Calculated properties

When La2MgNi16 [No. 160] (partner: sapphire(0001), face: (0 0 1)) is calculated with DFT (PBEsol), the work of adhesion to sapphire(0001) by PBEsol is 1.65 J/m² and the wetting ratio with sapphire(0001) by PBEsol is 0.42.